Q: What does PBEsol give for BaPtP6 (C2/m)?
A: The unit cell volume (16 atoms) is 349.5 Å³.

Task: estimate the optB86b-vdW result for α-SnSe.
Answer: unit cell volume (Z = 4) 216.2 Å³ and volume per atom 27.02 Å³

Task: estimate the optB86b-vdW result for orthorhombic ReNi2 (Cmcm, orthorhombic).
Answer: unit cell volume 142.7 Å³ and number of formula units Z 4

Q: What does r2SCAN give for cubic CaPd3S4 (Pm-3n, cubic)?
A: The cell volume (16 atoms) is 295.7 Å³.

Q: What does r2SCAN give for α-SrSiO3 (C2/c, monoclinic)?
A: The conventional cell volume is 894.0 Å³ and the number of atoms in the cell is 60.

Q: What does PBE give for rhombohedral NaInSe2 (R-3m, rhombohedral)?
A: The conventional cell volume (hexagonal axes, 12 atoms) is 303.0 Å³ and the volume per atom is 25.25 Å³.

Q: What does r2SCAN give for trigonal ScGa3N4 (P3m1, trigonal)?
A: The unit cell volume is 912.0 Å³ and the number of formula units Z is 10.

Q: What does CHGNet 0.3.0 (machine-learned potential) give for ZrHfO4 (I-4m2)?
A: The cell volume V is 174.1 Å³ and the number of atoms in the cell is 12.